Calculated properties

crystal & symmetry & theory & result \\
\hline
GaPd8Se2 & P-1 & r²SCAN & Pd 4d PDOS per atom integrated over occupied states 9.3; barycentre of the filled part of the Pd 4d band referenced to the Fermi energy -2.75 eV; Ga 4s PDOS per atom integrated over occupied states 1.2; barycentre of the filled part of the Ga 4s band referenced to the Fermi energy -7.24 eV; Ga 4p PDOS per atom integrated over occupied states 2.1; barycentre of the filled part of the Ga 4p band referenced to the Fermi energy -3.65 eV \\
Au2Pd4Ti & C2/m & r²SCAN & Ti 3d PDOS per atom integrated over occupied states 2.6; barycentre of the filled part of the Ti 3d band referenced to the Fermi energy -2.49 eV; Pd 4d PDOS per atom integrated over occupied states 9.3; barycentre of the filled part of the Pd 4d band referenced to the Fermi energy -2.88 eV; Au 5d PDOS per atom integrated over occupied states 9.7; barycentre of the filled part of the Au 5d band referenced to the Fermi energy -4.53 eV \\
Ni2BaGe2 & Cmcm & r²SCAN & Ge 4p PDOS per atom integrated over occupied states 3.3; barycentre of the filled part of the Ge 4p band referenced to the Fermi energy -2.96 eV \\
Mn2Na4O5 & Fddd & r²SCAN+U & Mn 3d PDOS per atom integrated over occupied states 5.0; mean energy of the filled manganese 3d states measured from the valence band edge -3.10 eV; O 2p PDOS per atom integrated over occupied states 5.2; mean energy of the filled oxygen 2p states measured from the valence band edge -2.53 eV \\
Ta2Tl2O7 & Fd-3m & r²SCAN & O 2p PDOS per atom integrated over occupied states 4.9; barycentre of the filled part of the O 2p band referenced to the Fermi energy -4.50 eV \\
RbBrF2 & P63/mmc & r²SCAN & Rb 4p PDOS per atom integrated over occupied states 6.0; mean energy of the filled rubidium 4p states measured from the valence band edge -8.35 eV; Br 4p PDOS per atom integrated over occupied states 4.6; mean energy of the filled bromine 4p states measured from the valence band edge -1.38 eV; F 2p PDOS per atom integrated over occupied states 5.5; mean energy of the filled fluorine 2p states measured from the valence band edge -2.99 eV \\
KSi2O3N & P6322 & r²SCAN & K 3p PDOS per atom integrated over occupied states 6.0; mean energy of the filled potassium 3p states measured from the valence band edge -12.26 eV; Si 3p PDOS per atom integrated over occupied states 1.0; mean energy of the filled silicon 3p states measured from the valence band edge -5.55 eV; O 2p PDOS per atom integrated over occupied states 5.2; mean energy of the filled oxygen 2p states measured from the valence band edge -4.38 eV \\
PdSr3Ba & Pm-3m & r²SCAN & Ba 5p PDOS per atom integrated over occupied states 6.0; barycentre of the filled part of the Ba 5p band referenced to the Fermi energy -14.93 eV; Pd 4d PDOS per atom integrated over occupied states 9.8; barycentre of the filled part of the Pd 4d band referenced to the Fermi energy -2.81 eV \\
C10H12IN3O6S & P21/m & r²SCAN+rVV10 & N 2p PDOS per atom integrated over occupied states 3.9; mean energy of the filled nitrogen 2p states measured from the valence band edge -5.43 eV; S 3p PDOS per atom integrated over occupied states 1.5; mean energy of the filled sulfur 3p states measured from the valence band edge -6.86 eV; I 5p PDOS per atom integrated over occupied states 4.9; mean energy of the filled iodine 5p states measured from the valence band edge -1.79 eV \\
Ir3Co2Fe3 & Pmmm & r²SCAN & Fe 3d PDOS per atom integrated over occupied states 6.5; barycentre of the filled part of the Fe 3d band referenced to the Fermi energy -3.63 eV; Co 3d PDOS per atom integrated over occupied states 7.7; barycentre of the filled part of the Co 3d band referenced to the Fermi energy -2.88 eV; Ir 5d PDOS per atom integrated over occupied states 8.1; barycentre of the filled part of the Ir 5d band referenced to the Fermi energy -3.56 eV \\
C16H9ClO4 & P-1 & r²SCAN+rVV10 & C 2p PDOS per atom integrated over occupied states 2.7; mean energy of the filled carbon 2p states measured from the valence band edge -4.94 eV; H 1s PDOS per atom integrated over occupied states 0.7; mean energy of the filled hydrogen 1s states measured from the valence band edge -5.72 eV; O 2p PDOS per atom integrated over occupied states 4.5; mean energy of the filled oxygen 2p states measured from the valence band edge -4.19 eV \\
β-Ni2ThP2 & - & r²SCAN & Th 6d PDOS per atom integrated over occupied states 2.9; Th 5f PDOS per atom integrated over occupied states 0.7; barycentre of the filled part of the Th 5f band referenced to the Fermi energy -2.42 eV; Ni 3d PDOS per atom integrated over occupied states 8.8; barycentre of the filled part of the Ni 3d band referenced to the Fermi energy -2.67 eV; P 3p PDOS per atom integrated over occupied states 3.6 \\
C12H14Cu3N16O6 & P-1 & r²SCAN+rVV10 & N 2p PDOS per atom integrated over occupied states 3.3; mean energy of the filled nitrogen 2p states measured from the valence band edge -5.29 eV; H 1s PDOS per atom integrated over occupied states 0.6; mean energy of the filled hydrogen 1s states measured from the valence band edge -6.13 eV \\
TlFrBr2 & R-3m & r²SCAN+rVV10 & Tl 6s PDOS per atom integrated over occupied states 2.0; mean energy of the filled thallium 6s states measured from the valence band edge -3.31 eV; Tl 6p PDOS per atom integrated over occupied states 0.8; Br 4p PDOS per atom integrated over occupied states 5.6; mean energy of the filled bromine 4p states measured from the valence band edge -1.21 eV \\
AuCs6Br3F2 & C2/m & r²SCAN+rVV10 & F 2p PDOS per atom integrated over occupied states 5.9; mean energy of the filled fluorine 2p states measured from the valence band edge -2.34 eV \\
Zn3Ti4Y2N3 & C2/c & r²SCAN & N 2p PDOS per atom integrated over occupied states 4.1; barycentre of the filled part of the N 2p band referenced to the Fermi energy -4.87 eV \\
GaIr2Ti2Li2Si & P-4m2 & r²SCAN & Ga 4p PDOS per atom integrated over occupied states 2.8; barycentre of the filled part of the Ga 4p band referenced to the Fermi energy -2.72 eV; Si 3p PDOS per atom integrated over occupied states 3.3; barycentre of the filled part of the Si 3p band referenced to the Fermi energy -3.43 eV \\
Sc2Zn5In & Cmcm & r²SCAN & In 5p PDOS per atom integrated over occupied states 3.2; barycentre of the filled part of the In 5p band referenced to the Fermi energy -2.36 eV \\
α-Na2Si2O5 & - & r²SCAN & Si 3p PDOS per atom integrated over occupied states 0.9; mean energy of the filled silicon 3p states measured from the valence band edge -4.39 eV; O 2p PDOS per atom integrated over occupied states 5.2; mean energy of the filled oxygen 2p states measured from the valence band edge -2.38 eV \\
TaPaTl2O8 & Cmmm & r²SCAN & Tl 6s PDOS per atom integrated over occupied states 0.7; mean energy of the filled thallium 6s states measured from the valence band edge -5.39 eV; Tl 6p PDOS per atom integrated over occupied states 0.7; mean energy of the filled thallium 6p states measured from the valence band edge -3.18 eV; Pa 6d PDOS per atom integrated over occupied states 1.5; mean energy of the filled protactinium 6d states measured from the valence band edge -3.24 eV \\
NiAg2Cs3Cl9 & P-3m1 & r²SCAN+U+rVV10 & Cs 5p PDOS per atom integrated over occupied states 6.0; barycentre of the filled part of the Cs 5p band referenced to the Fermi energy -6.42 eV; Ag 4d PDOS per atom integrated over occupied states 9.6; barycentre of the filled part of the Ag 4d band referenced to the Fermi energy -3.38 eV; Ni 3d PDOS per atom integrated over occupied states 8.3; barycentre of the filled part of the Ni 3d band referenced to the Fermi energy -3.76 eV \\
ordered Cs2.5Rb0.5Bi & P-6m2 & r²SCAN+rVV10 & Bi 6p PDOS per atom integrated over occupied states 4.7; mean energy of the filled bismuth 6p states measured from the valence band edge -0.45 eV \\
Li6AsS5At & P1 & r²SCAN & As 4s PDOS per atom integrated over occupied states 1.4; mean energy of the filled arsenic 4s states measured from the valence band edge -12.71 eV; As 4p PDOS per atom integrated over occupied states 2.7; S 3p PDOS per atom integrated over occupied states 5.0; mean energy of the filled sulfur 3p states measured from the valence band edge -1.56 eV; At 6p PDOS per atom integrated over occupied states 5.6 \\
GaAgGe2O6 & C2/c & r²SCAN & Ag 4d PDOS per atom integrated over occupied states 9.9; mean energy of the filled silver 4d states measured from the valence band edge -1.53 eV; Ga 4s PDOS per atom integrated over occupied states 0.5; mean energy of the filled gallium 4s states measured from the valence band edge -7.40 eV; Ga 4p PDOS per atom integrated over occupied states 0.8; mean energy of the filled gallium 4p states measured from the valence band edge -4.92 eV \\
IrHf4As & P4/mcc & r²SCAN & Hf 5d PDOS per atom integrated over occupied states 3.0; barycentre of the filled part of the Hf 5d band referenced to the Fermi energy -2.04 eV; Ir 5d PDOS per atom integrated over occupied states 7.9; barycentre of the filled part of the Ir 5d band referenced to the Fermi energy -3.54 eV; As 4s PDOS per atom integrated over occupied states 1.5; barycentre of the filled part of the As 4s band referenced to the Fermi energy -12.12 eV \\
GdCI & C2/m & r²SCAN+rVV10 & Gd 5d PDOS per atom integrated over occupied states 2.0; Gd 4f PDOS per atom integrated over occupied states 7.1; barycentre of the filled part of the Gd 4f band referenced to the Fermi energy -5.43 eV; C 2p PDOS per atom integrated over occupied states 3.1; I 5p PDOS per atom integrated over occupied states 5.2; barycentre of the filled part of the I 5p band referenced to the Fermi energy -3.48 eV \\
Sr2AcPaSb4 & P2/m & r²SCAN+rVV10 & Sb 5s PDOS per atom integrated over occupied states 1.6; mean energy of the filled antimony 5s states measured from the valence band edge -8.41 eV; Sb 5p PDOS per atom integrated over occupied states 4.0; mean energy of the filled antimony 5p states measured from the valence band edge -1.57 eV \\
YbPd2Si & Pnma & r²SCAN & Yb 5d PDOS per atom integrated over occupied states 1.9; barycentre of the filled part of the Yb 5d band referenced to the Fermi energy -3.47 eV; Yb 4f PDOS per atom integrated over occupied states 13.6; barycentre of the filled part of the Yb 4f band referenced to the Fermi energy -0.71 eV; Pd 4d PDOS per atom integrated over occupied states 9.3; barycentre of the filled part of the Pd 4d band referenced to the Fermi energy -3.51 eV \\
C20H34N6NiO4 & P-1 & r²SCAN+rVV10 & C 2p PDOS per atom integrated over occupied states 2.7; mean energy of the filled carbon 2p states measured from the valence band edge -6.56 eV; O 2p PDOS per atom integrated over occupied states 4.7; mean energy of the filled oxygen 2p states measured from the valence band edge -4.48 eV \\
Pt6PdTi & P4/mmm & r²SCAN & Ti 3d PDOS per atom integrated over occupied states 2.7; barycentre of the filled part of the Ti 3d band referenced to the Fermi energy -2.97 eV; Pd 4d PDOS per atom integrated over occupied states 9.3; barycentre of the filled part of the Pd 4d band referenced to the Fermi energy -2.64 eV; Pt 5d PDOS per atom integrated over occupied states 8.9; barycentre of the filled part of the Pt 5d band referenced to the Fermi energy -3.56 eV \\
Pb9Cs4 & P21/c & r²SCAN & Cs 5p PDOS per atom integrated over occupied states 6.0; mean energy of the filled cesium 5p states measured from the valence band edge -10.02 eV; Pb 6s PDOS per atom integrated over occupied states 1.7; mean energy of the filled lead 6s states measured from the valence band edge -7.81 eV; Pb 6p PDOS per atom integrated over occupied states 2.5; mean energy of the filled lead 6p states measured from the valence band edge -1.67 eV \\
KRb2Cs3I6 & C2/m & r²SCAN+rVV10 & Cs 5p PDOS per atom integrated over occupied states 6.0; mean energy of the filled cesium 5p states measured from the valence band edge -6.89 eV; Rb 4p PDOS per atom integrated over occupied states 6.0; mean energy of the filled rubidium 4p states measured from the valence band edge -9.34 eV; K 3p PDOS per atom integrated over occupied states 6.0; mean energy of the filled potassium 3p states measured from the valence band edge -12.28 eV \\